Crystal	Space group	Functional	Centre of gravity of the occupied S 3p states with respect to the Fermi energy [eV]
Ag2Cr3S8Ta	P222_1	r²SCAN	-3.50